DFT results

ordered Sn0.125Si0.375Ge0.5 in Amm2, orthorhombic; DFT-LDA; cell volume: 363.5 Å³; number of atoms in the cell: 16
ordered Ga0.75Al1.25O3 in Cm, monoclinic; HSE06 hybrid DFT; unit cell volume (40 atoms): 388.8 Å³; volume per atom: 9.720 Å³
wurtzite ammonium fluoride; r²SCAN+rVV10; unit cell volume (12 atoms): 120.5 Å³
Zn3Hg2STe4 in R3m, rhombohedral; PET-MAD-S 1.6 (machine-learned potential); volume of the conventional unit cell (hexagonal axes): 878.7 Å³; number of formula units Z: 3
CoPtW2P4 in P-3m1; DFT (PBEsol); volume of the unit cell: 110.7 Å³; number of formula units Z: 1
MnNiRhGe in F-43m; r2SCAN meta-GGA; volume of the unit cell: 208.6 Å³; number of atoms in the cell: 16
cinnabar-type mercuric selenide; HSE06 hybrid DFT; unit-cell volume (Z = 3): 177.0 Å³; volume per atom: 29.49 Å³
Pd6SiB in Pmc21, orthorhombic; r2SCAN meta-GGA; cell volume: 217.9 Å³; number of atoms in the cell: 16